1. monoclinic ZrO2 (P21/c), Al on Zr's site next to La on Zr's site: DFT (r2SCAN) (remark: the host may rearrange around Al_Zr–La_Zr(0)) metastable transition level ε(0/-1) measured from the VBM 0.88 eV
2. monoclinic HfO2 (P21/c), S on O's site next to Sr on Hf's site: DFT (r2SCAN) (remark: S_O–Sr_Hf(+4) may not be converged) metastable transition level ε(+4/+3) measured from the VBM 1.24 eV
3. HfZrO4 (Pc), Al on Zr's site next to Al on Zr's site, an ordered alloy: hybrid DFT (HSE06) metastable transition level ε(-1/-2) measured from the VBM 1.33 eV, metastable transition level ε(-1/-2) measured down from the CBM 4.26 eV
4. monoclinic Ga2O3, vacancy–Sn complex (V_Ga–Sn_Ga): hybrid DFT (HSE06) (remark: Sn_Ga–v_Ga can rearrange into a lower defect) metastable transition level ε(+1/0) measured from the VBM 1.15 eV, metastable transition level ε(+1/0) measured down from the CBM 3.03 eV, metastable transition level ε(0/-1) measured from the VBM 1.92 eV, metastable transition level ε(0/-1) measured down from the CBM 2.27 eV, metastable transition level ε(-1/-2) measured from the VBM 1.59 eV, metastable transition level ε(-1/-2) measured down from the CBM 2.60 eV
5. wurtzite ZnO (P63mc), Li on Zn's site next to S on O's site: DFT (r2SCAN) (remark: Li_Zn–S_O(+3) has rearranged away from the named sites; Li_Zn–S_O(+3) may not be converged) metastable transition level ε(+4/+3) measured from the VBM -0.66 eV